Calculated properties

Task: estimate the r2SCAN and HSE06 result for Y3GeO7 (C2221).
Answer: elastic tensor component C11 246 GPa, elastic tensor component C12 87.1 GPa, elastic tensor component C13 121 GPa, elastic tensor component C22 259 GPa, elastic tensor component C23 127 GPa and elastic tensor component C33 284 GPa

Q: What does GGA-PBEsol give for chromium tin oxide (CrSnO₄) (P2₁3)?
A: The lowest zone-center optical phonon frequency (negative if imaginary) is 51.56 cm⁻¹.